Calculated properties

With DFT-r2SCAN, we obtain for Cu4TiPbS4Se2 in Cm a unit cell volume of 498.2 Å³ and a number of atoms in the cell of 24.